DD-RSH-CAM predicts that a S antisite on the Bi site in In5Bi3S12 (C2/m) (atomic position 4i: 0.32, 0, 0.77) has a transition level above valence band (+1/-1) of 1.40 eV and a transition level below conduction band (+1/-1) of 0.83 eV.

r2SCAN+U+rVV10 gives iron(II) hydrazinium sulfate (P-1) a gap slope with pressure of -16.9 meV/GPa, a calculated gap slope with log volume of 0.70 eV, a calculated least direct gap slope with log volume of 0.69 eV, a log moment slope with log volume of 0.01 and a hydrostatic bulk modulus of 41.4 GPa.

r²SCAN predicts that Ga9Tl3O2S13 (P-6) (remark: signs depend on the cell's orientation) has an electrons' part of the Pockels coefficient (r11) of -0.31 pm/V and an electrons' part of the Pockels coefficient (r22) of 0.94 pm/V.

r²SCAN gives Ga2Pd9Fe (P4/mmm) a largest spin moment within a sphere of 3.58 μB.